DFT results

When the (101) surface of Ni3GaGe4Si (space group Imm2) (sites: 2) is calculated with RPA, on RPBE's structures, the H adsorption energy (RPA) is -0.09 eV, the RPA adsorption energy of CO is -0.15 eV and the atomic hydrogen adsorption energy minus CO adsorption energy within the random-phase approximation (RPA) is 0.05 eV.